Calculated properties

## Cs₂VOF₅ in No. 63
PBE+U results
cell volume (36 atoms): 779.0 Å³

## V-Pd-Ag compound VPd₂Ag in No. 123
BLYP results
volume of the conventional unit cell (Z = 1): 65.35 Å³
volume per atom: 16.34 Å³

## Y2MgZn4Al3 in P-4m2
r²SCAN results
volume of the conventional unit cell (Z = 1): 189.3 Å³
volume per atom: 18.93 Å³

## silver sulfide Ag₂S in No. 63
r²SCAN results
unit cell volume (Z = 4): 245.1 Å³

## scandium aluminum nitride ScAlN₂ in No. 123
PBEsol results
unit-cell volume: 39.68 Å³
number of formula units Z: 1
volume per atom: 9.921 Å³

## NiAs-type MoN in P63/mmc
r²SCAN results
volume of the conventional unit cell (Z = 2): 39.84 Å³
volume per atom: 9.960 Å³

## Pd2AsTe3 in P-3m1
PBEsol results
unit cell volume: 269.2 Å³
number of atoms in the cell: 12
volume per atom: 22.43 Å³

## Na2B14P2O4N15H3 in P-1
r²SCAN+rVV10 results
cell volume V: 823.2 Å³
number of formula units Z: 2
volume per atom: 10.29 Å³

## lithium strontium palladium hydride LiSr₂PdH₅ in No. 47
HSE06 results
unit cell volume: 112.6 Å³
number of formula units Z: 1

## Co-Pt-Pd compound Co₃Pt₂Pd₃ in No. 99
PET-OMat-S (machine-learned potential) results
unit cell volume: 110.9 Å³
number of atoms in the cell: 8

## In₂AlPAs₂ in No. 8
HSE06 results
volume of the unit cell (Z = 2): 306.3 Å³
volume per atom: 25.53 Å³

## Pd5AlP in P4/mmm
r²SCAN results
unit cell volume (Z = 1): 102.6 Å³

## AlB₂N₃ in No. 155
r²SCAN+rVV10 results
unit cell volume (hexagonal axes): 357.6 Å³
number of atoms in the cell: 36

## Ga4AsSb3 in Pmm2
TPSS results
unit cell volume: 223.0 Å³
number of formula units Z: 1

## lutetium bismuth oxide LuBiO₄ in No. 15
BEEF-vdW results
unit cell volume (24 atoms): 321.2 Å³

## wurtzite InAs
GFN1-xTB (tight binding) results
conventional cell volume (Z = 2): 112.4 Å³
volume per atom: 28.10 Å³

## aluminum tantalum vanadium nitride Al₂TaVN₄ in No. 59
r²SCAN results
cell volume (Z = 2): 142.2 Å³

## sodium scandium palladium oxide NaScPd₆O₈ in No. 200
SevenNet-l3i5 (machine-learned potential) results
cell volume V (Z = 1): 194.1 Å³

## SbSeBr in No. 186
rev-vdW-DF2 results
conventional cell volume: 179.0 Å³
number of formula units Z: 2

## cobalt titanium sulfide CoTi₂S₄ in No. 227
r²SCAN results
conventional cell volume (56 atoms): 1011 Å³

## hafnium tantalum carbide Hf₃TaC₄ in No. 221
MACE-MPA-0 (machine-learned potential) results
cell volume: 97.28 Å³
number of atoms in the cell: 8
volume per atom: 12.16 Å³

## yttrium silver platinum phosphide Y₂Ag₃Pt₃P₂ in No. 42
WC results
unit cell volume: 726.7 Å³
number of atoms in the cell: 40
volume per atom: 18.17 Å³

## Fe3Al2 in Fdd2
SevenNet-0 (machine-learned potential) results
unit cell volume: 489.4 Å³
number of atoms in the cell: 40

## potassium silver oxide KAgO₂ in No. 47
r²SCAN+rVV10 results
unit-cell volume (Z = 1): 60.84 Å³